DFT results

Ba5PtSe4 (I4/mmm) / r2SCAN+rVV10 / electron DOS mass mde: 1.2 mₑ / conduction-band effective DOS at 300 K: 3.2e+19 cm^-3 / energy separation to the next conduction band: 0.96 eV / hole effective mass mp*: 0.79 mₑ / hole DOS mass mdh: 2.4 mₑ / valence band effective density of states Nv at 300 K: 9e+19 cm^-3
CsPuSnI6 (P312) / r2SCAN+rVV10 / electron DOS mass mde: 18 mₑ / conduction-band effective DOS at 300 K: 1.9e+21 cm^-3 / CB1–CB2 separation within the CBM spin channel: 0.00 eV / energy separation to the opposite-spin conduction band minimum: 1.68 eV / hole DOS mass mdh: 14 mₑ / valence band effective density of states Nv at 300 K: 1.3e+21 cm^-3
Cs3NdPm2Te6 (C2/m) / r2SCAN+rVV10 / electron DOS mass mde: 1.2 mₑ / conduction-band effective DOS at 300 K: 3.4e+19 cm^-3 / energy separation to the next conduction band: 0.27 eV / hole effective mass mp*: 0.55 mₑ / hole DOS mass mdh: 1.1 mₑ / valence band effective density of states Nv at 300 K: 2.9e+19 cm^-3
Li2AuPS4 (I-4) / DFT (r2SCAN) / electron DOS mass mde: 3.5 mₑ / conduction-band effective DOS at 300 K: 1.6e+20 cm^-3 / energy separation to the next conduction band: 0.74 eV / hole effective mass mp*: 1.3 mₑ / hole DOS mass mdh: 1.9 mₑ / valence band effective density of states Nv at 300 K: 6.7e+19 cm^-3